Simulation summary

Sr₂FeRuO₆ [Fm-3m] was studied in PBEsol+SOC (remark: other calculations of this phase find no net moment), where its magnetic moment per formula unit equals 4.34 μB.
MnZr₄(PO₄)₆ [R-3] was studied in r2SCAN+U, where its total magnetic moment per formula unit equals 5.00 μB.
Cr₂TiTe₄ [Cm] was studied in r²SCAN, where its magnetic moment equals 8.00 μB/formula unit.
Li₅Fe₂(CO₃)₂(PO₄)₂ [P1] was studied in r2SCAN+U, where its magnetic moment equals 0.00 μB per formula unit.
MgHgZn₂Se₄ [I-42m] was studied in r2SCAN+rVV10, where its net magnetic moment equals 0.00 μB per formula unit.
MgCdCu₂O₄ [R3m] was studied in r2SCAN+rVV10 (remark: another spin order may be lower), where its net magnetic moment equals 1.96 μB per formula unit.
Yb₃Ag₂Te₄ [F-43m] was studied in r2SCAN+rVV10, where its net magnetic moment equals 0.00 μB per formula unit.
YMn₂Sb₂ [P-3m1] was studied in GGA-PBEsol, where its magnetic moment per formula unit equals 0.00 μB.
Eu₂OsH₆ [I4/mmm] was studied in r²SCAN, where its net moment equals 14.00 μB/formula unit.
Within r²SCAN, Cu₂CdSiTe₂Se₂ [C2] is found to have a magnetic moment per formula unit of 0.00 μB.
NaBF4 [Cc] was studied in GGA-PBE, where its net magnetic moment equals 0.00 μB per formula unit.
Li7CdMn6S7Br7 [R3] was studied in r2SCAN+U+rVV10, where its total magnetic moment equals 0.00 μB/formula unit.
Dy₃Al [P6₃/mmc] was studied in r²SCAN (remark: 4f moments left out), where its magnetic moment equals 0.00 μB/formula unit.
Within GGA-PBEsol, MnFePtNi₅ [Pmmm] (remark: another spin order may be lower) is found to have a total magnetic moment of 9.57 μB/formula unit.
α-bismuth tetratitanate was studied in r²SCAN, where its total spin moment per formula unit equals 0.00 μB.
Rh₂SnAs [P2₁] was studied in r2SCAN+rVV10, where its total spin moment equals 0.00 μB/formula unit.
Mg₆SiO₈ [Fm-3m] was studied in r²SCAN, where its net moment equals 0.00 μB/formula unit.
Within r2SCAN+rVV10, GeF2 [P213] is found to have a magnetic moment per formula unit of 0.00 μB.
MoMnNi₂ [P4/mmm] was studied in r²SCAN (remark: not the ground state), where its total spin moment equals 4.83 μB per formula unit.
Within r²SCAN, Li₂MnSi₂O₆ [C2/c] (remark: another spin order may be lower) is found to have a magnetic moment of 5.00 μB/formula unit.
Within r2SCAN+U, Mn3SnO8 [P2] is found to have a magnetic moment of 0.00 μB/formula unit.
Within r2SCAN+U, ZnCo₂MnO₄ [I-42m] is found to have a magnetic moment of 1.00 μB/formula unit.
Lu₃CuSiS₇ [P6₃] was studied in r²SCAN, where its net magnetisation per formula unit equals 0.00 Bohr magnetons.
Th₂Si(P₂O₇)₃ [P2₁] was studied in r²SCAN, where its magnetic moment per formula unit equals 0.00 μB.
RbKO [R-3m] was studied in vdW-DF3-opt2, where its net moment per formula unit equals 0.00 μB.
MoReS₃Se [P3m1] was studied in r2SCAN+D3(BJ)-ATM (remark: another spin order may be lower), where its net magnetic moment equals 0.54 μB/formula unit.
Within HSE, KBiO3 [Cmcm] is found to have a total magnetic moment per formula unit of 0.00 μB.
Within AM05, Co2MnNiB2 [Fmm2] (remark: another spin order may be lower) is found to have a net magnetic moment of 5.07 μB/formula unit.
Within r2SCAN+rVV10, La2GeS [P4/mmm] is found to have a net magnetic moment of 0.00 μB per formula unit.
Mn₂InGa₂ [Cmmm] was studied in PBEsol+SOC (remark: not the ground state), where its magnetic moment equals 5.55 μB/formula unit.
Within r²SCAN, NaCuScCl₆ [C2] is found to have a magnetic moment of 0.00 μB/formula unit.
Ca₅Bi₆NiO₁₂Cl₆ [Amm2] was studied in r2SCAN+rVV10, where its total spin moment per formula unit equals 0.00 μB.